Formula & Symmetry & Method & Remark & Result \\
\hline
PaNbO5 & P2221 & r²SCAN shifted to the HSE06 gap & - & direct-transition absorption onset at α = 1 × 10⁴ cm⁻¹ 4.40 eV; computed absorption edge offset above Eg 0.40 eV; direct-transition absorption onset at α = 10 × 10⁴ cm⁻¹ 4.74 eV; α_dir(589 nm) 0.00 per μm; theoretical maximum power conversion efficiency of a 0.5 μm thick solar cell from direct absorption 0.0 % \\
cupric selenite (CuSeO₃) & P2₁/c, #14 & r²SCAN+rVV10 shifted to the HSE06 gap & - & direct-transition absorption onset at α = 1 × 10⁴ cm⁻¹ 3.68 eV; computed absorption edge offset above Eg 0.00 eV; direct-transition absorption onset at α = 10 × 10⁴ cm⁻¹ 3.71 eV; α_dir(589 nm) 0.00 per μm; theoretical maximum power conversion efficiency of a 0.5 μm thick solar cell from direct absorption 0.6 % \\
C₈H₇CoN₃O₂S₂ & P1̄, #2 & r²SCAN+rVV10 shifted to the HSE06 gap & - & direct-transition absorption onset at α = 1 × 10⁴ cm⁻¹ 3.62 eV; computed absorption edge offset above Eg 0.06 eV; direct-transition absorption onset at α = 10 × 10⁴ cm⁻¹ 4.91 eV; α_dir(589 nm) 0.00 per μm; theoretical maximum power conversion efficiency of a 0.5 μm thick solar cell from direct absorption 0.7 % \\
AcRbS₄Sn & P2₁/m, #11 & r²SCAN+rVV10 shifted to the HSE06 gap & - & direct-transition absorption onset at α = 1 × 10⁴ cm⁻¹ 3.38 eV; computed absorption edge offset above Eg 0.10 eV; direct-transition absorption onset at α = 10 × 10⁴ cm⁻¹ 4.01 eV; α_dir(589 nm) 0.00 per μm; theoretical maximum power conversion efficiency of a 0.5 μm thick solar cell from direct absorption 1.7 % \\
F₅LiTe & Cc, #9 & r²SCAN shifted to the HSE06 gap & - & direct-transition absorption onset at α = 1 × 10⁴ cm⁻¹ 7.25 eV; computed absorption edge offset above Eg 0.18 eV; direct-transition absorption onset at α = 10 × 10⁴ cm⁻¹ 7.32 eV; α_dir(589 nm) 0.00 per μm; theoretical maximum power conversion efficiency of a 0.5 μm thick solar cell from direct absorption 0.0 % \\
CaMnO₈S₂ & P3̄m1, #164 & r²SCAN+U shifted to the HSE06 gap & - & direct-transition absorption onset at α = 1 × 10⁴ cm⁻¹ 7.23 eV; computed absorption edge offset above Eg 1.08 eV; direct-transition absorption onset at α = 10 × 10⁴ cm⁻¹ 7.46 eV; α_dir(589 nm) 0.00 per μm; theoretical maximum power conversion efficiency of a 0.5 μm thick solar cell from direct absorption 0.0 % \\
F₆KPdRb₂ & I4/m, #87 & r²SCAN shifted to the HSE06 gap & - & direct-transition absorption onset at α = 1 × 10⁴ cm⁻¹ 3.48 eV; computed absorption edge offset above Eg 0.43 eV; α_dir(589 nm) 0.00 per μm; theoretical maximum power conversion efficiency of a 0.5 μm thick solar cell from direct absorption 0.8 % \\
Cs3TaSe4 & Pnma & r²SCAN+rVV10 shifted to the HSE06 gap & - & direct-transition absorption onset at α = 1 × 10⁴ cm⁻¹ 3.42 eV; computed absorption edge offset above Eg 0.11 eV; direct-transition absorption onset at α = 10 × 10⁴ cm⁻¹ 3.58 eV; α_dir(589 nm) 0.00 per μm; theoretical maximum power conversion efficiency of a 0.5 μm thick solar cell from direct absorption 1.6 % \\
Cl₆LaPu & P6̄, #174 & r²SCAN+rVV10 shifted to the HSE06 gap & - & direct-transition absorption onset at α = 1 × 10⁴ cm⁻¹ 3.43 eV; computed absorption edge offset above Eg 0.14 eV; direct-transition absorption onset at α = 10 × 10⁴ cm⁻¹ 6.96 eV; α_dir(589 nm) 0.00 per μm; theoretical maximum power conversion efficiency of a 0.5 μm thick solar cell from direct absorption 1.0 % \\
AlBa₄O₈Sb & Cmmm, #65 & r²SCAN shifted to the HSE06 gap & - & direct-transition absorption onset at α = 1 × 10⁴ cm⁻¹ 4.66 eV; computed absorption edge offset above Eg 0.23 eV; direct-transition absorption onset at α = 10 × 10⁴ cm⁻¹ 5.29 eV; α_dir(589 nm) 0.00 per μm; theoretical maximum power conversion efficiency of a 0.5 μm thick solar cell from direct absorption 0.0 % \\
C₅H₁₂CdCl₃N & Cc, #9 & r²SCAN+rVV10 shifted to the HSE06 gap & - & direct-transition absorption onset at α = 1 × 10⁴ cm⁻¹ 6.02 eV; computed absorption edge offset above Eg 0.36 eV; direct-transition absorption onset at α = 10 × 10⁴ cm⁻¹ 6.25 eV; α_dir(589 nm) 0.00 per μm; theoretical maximum power conversion efficiency of a 0.5 μm thick solar cell from direct absorption 0.0 % \\
CsCeGeS4 & P21/m & r²SCAN+rVV10 shifted to the HSE06 gap & - & direct-transition absorption onset at α = 1 × 10⁴ cm⁻¹ 3.44 eV; computed absorption edge offset above Eg 0.18 eV; direct-transition absorption onset at α = 10 × 10⁴ cm⁻¹ 5.55 eV; α_dir(589 nm) 0.00 per μm; theoretical maximum power conversion efficiency of a 0.5 μm thick solar cell from direct absorption 0.5 % \\
Cs₂O₆Rb₃Re & C2/m, #12 & r²SCAN shifted to the HSE06 gap & - & direct-transition absorption onset at α = 1 × 10⁴ cm⁻¹ 3.97 eV; computed absorption edge offset above Eg 0.42 eV; direct-transition absorption onset at α = 10 × 10⁴ cm⁻¹ 4.20 eV; α_dir(589 nm) 0.00 per μm; theoretical maximum power conversion efficiency of a 0.5 μm thick solar cell from direct absorption 0.1 % \\
Pb3P4O13 & P-1 & r²SCAN shifted to the HSE06 gap with spin–orbit coupling & - & direct-transition absorption onset at α = 1 × 10⁴ cm⁻¹ 5.18 eV; computed absorption edge offset above Eg 0.14 eV; direct-transition absorption onset at α = 10 × 10⁴ cm⁻¹ 5.41 eV; α_dir(589 nm) 0.00 per μm; theoretical maximum power conversion efficiency of a 0.5 μm thick solar cell from direct absorption 0.0 % \\
Cl₂HSm & R3m, #160 & r²SCAN+rVV10 shifted to the HSE06 gap & 4f levels left out & direct-transition absorption onset at α = 1 × 10⁴ cm⁻¹ 5.32 eV; computed absorption edge offset above Eg 0.00 eV; direct-transition absorption onset at α = 10 × 10⁴ cm⁻¹ 5.44 eV; α_dir(589 nm) 0.00 per μm; theoretical maximum power conversion efficiency of a 0.5 μm thick solar cell from direct absorption 0.0 % \\
(NH4)2Cd3(SO4)3(OH)2·2H2O & Cmc21 & r²SCAN+rVV10 shifted to the HSE06 gap & - & direct-transition absorption onset at α = 1 × 10⁴ cm⁻¹ 5.76 eV; computed absorption edge offset above Eg 0.34 eV; direct-transition absorption onset at α = 10 × 10⁴ cm⁻¹ 7.52 eV; α_dir(589 nm) 0.00 per μm; theoretical maximum power conversion efficiency of a 0.5 μm thick solar cell from direct absorption 0.0 % \\